Calculated properties

crystal; space group; theory; result
BaSrZr2O6; Amm2; PET-OMat-S (machine-learned potential); "volume of the conventional unit cell 297.4 Å³; number of atoms in the cell 20"
Sn3PtTe8; P-3m1; rVV10; unit cell volume (12 atoms) 371.3 Å³
Cs2CdGe3Se8; P212121; r2SCAN+rVV10; cell volume (56 atoms) 1735 Å³
MnRh2Pt; P4/mmm; r2SCAN; "unit-cell volume 56.56 Å³; number of formula units Z 1"
Mn2FeCrO6; R3; r2SCAN; unit cell volume (hexagonal axes, 30 atoms) 292.2 Å³
W2Re4CN; P-6m2; PBEsol; cell volume (8 atoms) 99.36 Å³
VW4Ge2Si; I4/mcm; PBEsol; unit-cell volume (32 atoms) 455.7 Å³
Y2NiRhO6; P21/c; r2SCAN+U; "conventional cell volume 225.0 Å³; number of atoms in the cell 20"
TiSn3S3Se5; Pm; PET-OMat-S+D3(BJ) (machine-learned potential); "conventional cell volume 282.0 Å³; number of formula units Z 1"
HfZrO4; Pc; PET-OMAD-S (machine-learned potential); unit-cell volume (12 atoms) 132.8 Å³
ScSnMoO6; P42nm; r2SCAN+U; "unit-cell volume 212.0 Å³; number of atoms in the cell 18"
ilmenite NaSbO3; R-3; PBE; "volume of the conventional unit cell (hexagonal axes) 420.6 Å³; number of formula units Z 6"
CsTiBr3; P63/mmc; PBE; cell volume (10 atoms) 332.0 Å³
cubic CaSiO3 perovskite; Pm-3m; WC; unit-cell volume (5 atoms) 45.32 Å³
Pd4Sn; R-3m; r2SCAN; "unit cell volume (hexagonal axes, 60 atoms) 948.6 Å³; volume per atom 15.81 Å³"
Li2VMo3N6; Cm; PBEsol; "unit cell volume 216.0 Å³; number of atoms in the cell 24"